DFT results

## V<sub>4</sub>Se<sub>3</sub>S<sub>5</sub> (Cm, no. 8)
r2SCAN+D3(BJ) results
remark: another spin order may be lower
M<sub>tot</sub>: 4.11 μB per formula unit